Bi₂₅GaO₃₉ [P1, no. 1], Ga-site Ni (NiGa), Δμ at the growth limit of lowest defect ΔHf by r2SCAN with HSE06 band edges => formation energy with Fermi level in mid gap 0.94 eV
Ag₂InAlTe₄ [I-4, no. 82], Te-site F (FTe), Δμ at the growth limit of lowest defect ΔHf by r2SCAN+rVV10 with HSE06 band edges (remark: further charges may be stable) => formation energy with Fermi level in mid gap 2.19 eV